Simulation summary

Task: estimate the GGA-PBEsol result for CoCu3Fe2 (space group Pm) (P = 6 GPa).
Answer: longest distance from Fe to its first shell of neighbours 2.544 Å and change in volume -3.194 %